r2SCAN meta-GGA run on KHf4CN4 (R-3m) finished: visible transmittance T_vis at a film thickness of 10 nm = 63 %, width of the hyperbolic region = 0.87 eV, avg. Im ε_inter for λ from 800 to 2500 nm = 2.0
r²SCAN+rVV10 run on Mg2CuGeSe4 (I-42m, #121) finished: visible transmittance T_vis at a film thickness of 10 nm = 65 %, width of the hyperbolic region = 0.34 eV, avg. Im ε_inter for λ from 800 to 2500 nm = 2.3
r2SCAN meta-GGA run on ZnCuSe2 (Pmn2_1, #31) finished: visible transmittance T_vis at a film thickness of 10 nm = 88 %, width of the hyperbolic region = 0.00 eV, avg. Im ε_inter for λ from 800 to 2500 nm = 11